DFT results

| Compound | Symmetry | Case | Functional | Remark | Result |
|---|---|---|---|---|---|
| YCu6O8Cl | Fm-3m, no. 225 | - | DFT-HSE06 | - | calculated gap of one spin 2.46 eV |
| Bi2TeSe2 | R-3m, no. 166 | - | HSE06+D3 | - | volume 28.8 Å³ per atom |
| alpha-Li4Zn(PO4)2 | - | - | DFT-r2SCAN | - | electron mass (along b) 0.62 m_e; electron mass (at 3° from c) 0.63 m_e; electron mass (at 3° from the normal to the bc plane) 0.68 m_e |
| Rb3Pm2AcTe6 | C2/m, no. 12 | - | DFT-HSE06 | 4f levels left out | calculated least direct gap 2.59 eV |
| WSb3(PO4)6 | R3, no. 146 | - | r2SCAN+U | - | field gradient Vzz (W) 1.55 ×10²¹ V/m²; field gradient's asymmetry (W) 0.00 |
| Cd4ZnSe5 | R3m | Al on Zn's site, in the growth that favours it most | r2SCAN+rVV10 with HSE06 band edges | - | formation energy with Fermi level in mid gap -0.44 eV |
| Ba2As7I | P213 | - | DFT-r2SCAN | - | volume 30.8 Å³ per atom |
| RbLiCrO4 | P6_3, no. 173 | - | DFT-HSE06 | - | electronic permittivity 2.63; refractive index 1.62; birefringence 0.003; reflectance below the gap 0.056; electronic polarisability 9.62 Å³ per formula unit |